r²SCAN+rVV10 predicts that Cs2NaTbBr6 [Fm-3m] (remark: 4f levels left out) has an energy above the ground-state hull of 0.0 meV atom⁻¹ and a calculated density of 4.35 g/cc.